Computed values

[DFT-r2SCAN] Ir3Mo on amorphous HfSiO4 (remark: a learned potential made the glass; this method failed a lab check: effective work function on HfO₂): eWF = 4.63 eV
[DFT-r2SCAN] indium trifluoride (InF3) (R-3c, rhombohedral): enthalpy of formation = -2.80 eV per atom; vs observed: formation enthalpy = -1189.9 kJ/mol (298 K)